compound	space group	case	method	result	lab value
SrSi2B2O8	P-3	-	r²SCAN	density 3.28 g/cm³; cohesive energy 6.54 eV/atom	-
zinc tantalum tungsten oxide ZnTaWO6	Cmmm	-	r²SCAN	density 8.70 g/cm³; energy above competing phases 43 meV/atom; cohesive energy 6.24 eV/atom	-
GeH2O4Sr	I-42d	-	r²SCAN	density 4.16 g/cm³; energy above competing phases 7 meV/atom; cohesive energy 4.68 eV/atom	-
AsAuIn2Te2	C222	-	r2SCAN+rVV10	density 6.64 g/cm³; cohesive energy 3.16 eV/atom	-
demicheleite-(Cl) (bismuth sulfochloride)	-	-	r2SCAN+D4	density 5.87 g/cm³; energy above competing phases -36 meV/atom	density 6.04 g/cm³ (298 K, X-ray)
ReOs8Ir intermetallic	R3m	-	r²SCAN	density 22.38 g/cm³; cohesive energy 7.97 eV/atom; states at Fermi level 0.63 per eV per atom	-
hawleyite (cadmium sulphide)	-	+0.75% biaxial strain in the (110) plane	GGA-PBEsol	density 4.824 g/cm³; mean distance to the nearest neighbour 2.526 Å; shortest distance from S to its first shell of neighbours 2.526 Å; longest distance from S to its first shell of neighbours 2.529 Å; strain normal to the (110) plane -0.761 %	unstrained CdS (cubic, F-43m): density 4.82 g/cm³
La2YbPb intermetallic	P4/mmm	-	r²SCAN	density 8.55 g/cm³; energy above competing phases 73 meV/atom; cohesive energy 3.64 eV/atom; states at Fermi level 1.13 per eV per atom	-
strontium chromium molybdenum oxide Sr2CrMoO6	Fm-3m	-	GGA-PBE	density 5.74 g/cm³; cohesive energy 5.71 eV/atom; states at Fermi level 0.18 per eV per atom	-
NaBaOs2O6	P4/mmm	-	r²SCAN	density 8.64 g/cm³; energy above competing phases 114 meV/atom; cohesive energy 5.27 eV/atom; states at Fermi level 0.23 per eV per atom	-
La4O4BrCl3	P4mm	-	r²SCAN	density 5.52 g/cm³; energy above competing phases 3 meV/atom; cohesive energy 6.15 eV/atom	-
lead hafnium fluoride PbHfF6	R-3m	-	r²SCAN	density 7.23 g/cm³; cohesive energy 5.27 eV/atom	-
Fe4Co2NiIr intermetallic	P4/mmm	-	r²SCAN	density 10.16 g/cm³	-
scandium chloride	R-3	-	r2SCAN+rVV10	density 2.46 g/cm³; energy above competing phases -741 meV/atom; cohesive energy 4.55 eV/atom	density 2.39 g/cm³ (rhombohedral, 298 K, X-ray density), cohesive energy 4.45 eV per atom (heats of formation)
cubic sodium tetraselenophosphate	-	-	r2SCAN+rVV10	density 3.64 g/cm³; energy above competing phases -24 meV/atom; cohesive energy 3.12 eV/atom	-
Na4NiFe3O8	C2/m	-	r²SCAN	density 4.47 g/cm³; energy above competing phases 52 meV/atom; cohesive energy 4.50 eV/atom	-
copper sulfide Cu3S2	P-1	-	r²SCAN	density 5.61 g/cm³; energy above competing phases 74 meV/atom; cohesive energy 3.71 eV/atom; states at Fermi level 0.52 per eV per atom	-
RbSbTeO6	Imma	-	r²SCAN	density 5.42 g/cm³; energy above competing phases -93 meV/atom; cohesive energy 4.03 eV/atom	-
BSiV	Cmcm	-	r²SCAN	density 5.00 g/cm³; energy above competing phases 24 meV/atom; cohesive energy 5.78 eV/atom; states at Fermi level 0.20 per eV per atom	-
BeC7N2	I-4m2	-	r²SCAN	density 3.45 g/cm³; cohesive energy 6.72 eV/atom	-
cadmium telluride	P6422	-	r²SCAN	density 6.34 g/cm³; energy above competing phases 97 meV/atom; cohesive energy 2.14 eV/atom	CdTe (F-43m): density 5.854 g/cm³ (single crystal, 293 K), cohesive energy 2.06 eV per atom (heats of formation)
AlBr2Hg2S	P-1	-	r2SCAN+rVV10	density 6.18 g/cm³; energy above competing phases -6 meV/atom; cohesive energy 2.68 eV/atom	-
lanthanum scandium ruthenium silicide La4Sc2RuSi3	Immm	no spin	r²SCAN	density 5.48 g/cm³; cohesive energy 5.00 eV/atom; states at Fermi level 0.864 per eV per atom	-
Lu2Pt2In intermetallic	P4/mbm	-	r²SCAN	density 13.63 g/cm³; energy above competing phases 24 meV/atom; cohesive energy 5.66 eV/atom; states at Fermi level 0.52 per eV per atom	-
CuHMn2O6	Pmn21	-	r2SCAN+rVV10	density 5.32 g/cm³; energy above competing phases 28 meV/atom; cohesive energy 4.59 eV/atom	-
scandium manganese aluminum germanide ScMn6Al2Ge4	P6/mmm	-	r²SCAN	density 6.18 g/cm³; cohesive energy 3.78 eV/atom; states at Fermi level 0.528 per eV per atom	-
Co2PdPt2 intermetallic	I4mm	-	r²SCAN	density 14.93 g/cm³; energy above competing phases 11 meV/atom; cohesive energy 5.09 eV/atom; states at Fermi level 0.67 per eV per atom	-
F6HgSi2	P21/c	-	r2SCAN+D4	density 4.22 g/cm³; energy above competing phases 95 meV/atom	-
Th7Pt3 intermetallic	P63mc	-	r2SCAN+rVV10	density 13.17 g/cm³; energy above competing phases -6 meV/atom; cohesive energy 7.11 eV/atom; states at Fermi level 1.09 per eV per atom	-
yttrium palladium oxide YPd2O4	I41/a	-	r²SCAN	density 7.35 g/cm³; energy above competing phases -20 meV/atom; cohesive energy 5.19 eV/atom; states at Fermi level 0.34 per eV per atom	-
calcium mercury oxide CaHgO2	R-3m	-	r²SCAN	density 6.56 g/cm³; cohesive energy 3.98 eV/atom	-
lanthanum iron phosphide LaFe2P2	I4/mmm	-	r²SCAN	density 6.14 g/cm³; energy above competing phases 7 meV/atom; cohesive energy 4.92 eV/atom; states at Fermi level 0.42 per eV per atom	-